Simulation summary

Formula  Space group  Theory  Net magnetic moment [μB per formula unit]
BaSrCrTaO₆  F4̄3m, #216  r2SCAN+rVV10  0.00
CuMgFeF₆  P4₂nm, #102  r2SCAN+U  0.00
LaMnO₄  I4₁/amd, #141  r2SCAN+U  0.00
La₂Ti₂O₇  C2/m, #12  r2SCAN meta-GGA  0.00